Calculated properties

We ran LDA on C10H14MgN4O8 in P-1 (2 GPa) (remark: doubtful) and found that its average electron effective mass is 2.14 m0.
We ran r2SCAN on Cs3As5O9 in P31m and found that its average electron effective mass is 0.64 m0.
When Rb2LaPuSe4 in P2/m is calculated with r2SCAN+rVV10, the average electron effective mass is 11.00 m0.
We ran r2SCAN on barium strontium magnesium fluoride (BaSrMgF6) in P-31c and found that its average electron effective mass is 0.56 m0.
We ran HLE17 on strontium copper nitride (SrCuN) in P4_2/mmc and found that its average electron effective mass is 0.33 m0.
We ran r2SCAN on In2PuO6 in P42/mnm and found that its average electron effective mass is 5.00 m0.
When Al2SSe2 in I41md (-2.4% uniaxial strain along [110]) is calculated with r2SCAN, the average electron effective mass is 0.42 m0.
We ran r2SCAN on Rb2ICl in Amm2 and found that its average electron effective mass is 0.39 m0.
We ran r2SCAN+rVV10 on gold indium selenide (AuInSe2) in P4_2/m and found that its average electron effective mass is 0.72 m0.
We ran r2SCAN on CuTi2O2(PO4)2 in P2_1/c and found that its average electron effective mass is 4.00 m0.
When potassium indium iodide (K2InI3) in Immm is calculated with r2SCAN+rVV10, the average electron effective mass is 0.44 m0.
When InSeS in P2_1/c is calculated with r2SCAN+rVV10, the average electron effective mass is 0.52 m0.
When K3Nb3Si2O13 in P-62c is calculated with r2SCAN, the average electron effective mass is 1.20 m0.
We ran r2SCAN on Rb6Te2O9 in C2/c and found that its average electron effective mass is 0.84 m0.
We ran MS-PBEl on La2YBiO4Te2 in Amm2 (remark: doubtful) and found that its average electron effective mass is 1.01 m0.
When manganese hafnium chloride (MnHfCl6) in R-3 is calculated with r2SCAN+U+rVV10, the average electron effective mass is 2.80 m0.